Computed values

tetragonal TlLiTe (#129) was studied in r2SCAN+rVV10, Reuss's bound at 300 K, where its Reuss bulk modulus at 300 K by r2SCAN with dispersion forces equals 25.4 GPa.